- O-Zr-Al glass (18.2 at.% Zr and 18.2 at.% Al, balance O), P substituting for Al (P_Al), averaged over sites, E_F = E_VBM, chemical potentials from black P and fcc Al metal: r²SCAN (remark: the same calculation in HSE06 failed its lab check; a learned potential made the glass) formation energy in charge state +2 -0.75 eV, formation energy in charge state +1 2.62 eV, formation energy in charge state 0 4.78 eV, formation energy in charge state -1 8.39 eV